First-principles data

PBEsol, harmonic predicts that CuLa2CsSe4 [Cmcm, #63] (element: Cu) has a single-axis r.m.s. vibration amplitude of copper at 298 K calculated with the PBEsol functional of 0.126 Å.

PBEsol, harmonic gives CuBi2CsS4 [Cmcm, #63] (element: Cu) a single-axis r.m.s. vibration amplitude of copper at 298 K calculated with the PBEsol functional of 0.133 Å.